With DFT (r2SCAN), we obtain for Sr₂TlBi₅ (I4/mmm) a unit cell volume of 549.8 Å³ and a number of atoms in the cell of 16.
With DFT (r2SCAN), we obtain for Ta₂Nb₃N₅ (R3̄m) a unit cell volume (hexagonal axes) of 327.3 Å³ and a number of formula units Z of 3.